Simulation summary

When In2Al4P5As (No. 156) is calculated with DFT (r2SCAN), the me* is 0.34 m0.
We ran r²SCAN + spin-orbit coupling on CrB-type SrSi (remark: The undoped crystal's own electrons and holes change the coefficient by 10 μV/K or more up to 10²¹ per cm³ at 300 K, up to 10²¹ at 600 K and up to 10²¹ at 900 K, and the second set's often at heavier doping and lower temperature too. Those values, of which some even have their sign reversed, hang on the overlap, and on giving electrons and holes the same relaxation time. r2SCAN can close a real gap) and found that its intrinsic Seebeck coefficient along the a axis at 300 K is 13 μV/K, its intrinsic Seebeck coefficient along the a axis at 600 K is 27 μV/K, its intrinsic Seebeck coefficient along the a axis at 900 K is 36 μV/K, its intrinsic Sbb(300 K) is -24 μV/K, its intrinsic Sbb(600 K) is -48 μV/K and its intrinsic Sbb(900 K) is -72 μV/K.
When the (001) surface of perovskite CaZrS3 is calculated with r²SCAN+rVV10, the surface energy is 0.85 J/m2.
In experiments on TiNi (Pm-3m), the formation enthalpy is -15.9 kcal/mol, or -0.345 eV/atom (CsCl type, 298 K). We ran DFT (PBEsol) on B2 TiNi (Pm-3m) and found that its formation enthalpy is -0.36 eV atom⁻¹.